Computed values

Crystal; Symmetry; Method; Remark; Result
AlB2-type WB2; -; GGA-PBE; -; "volume of the unit cell 26.58 Å³; number of formula units Z 1"
CaMgO4; P2_1/c; r²SCAN; -; volume of the conventional unit cell (12 atoms) 132.9 Å³
Hg4SiS6; Cc; SevenNet-l3i5 (machine-learned potential); -; "unit cell volume (Z = 4) 1099 Å³; volume per atom 24.99 Å³"
Mg3ZnSO3; Amm2; BLYP+D3; -; "unit-cell volume (16 atoms) 188.9 Å³; volume per atom 11.81 Å³"
cotunnite-type PbF2; -; MACE-MPA-0 (machine-learned potential); -; unit-cell volume (12 atoms) 202.5 Å³
stannite CuZn2InS4; -; r2SCAN+rVV10; -; "unit cell volume 321.9 Å³; number of formula units Z 2; volume per atom 20.12 Å³"
In4NAs3; Cmmm; SevenNet-l3i5 (machine-learned potential); -; "cell volume (16 atoms) 333.7 Å³; volume per atom 20.86 Å³"
CdCuO2; Pmc2_1; PET-OMat-S (machine-learned potential); doubtful: it relaxed to a cell whose proportions differ from the given one's by over 8%; "cell volume 110.4 Å³; number of formula units Z 2; volume per atom 13.80 Å³"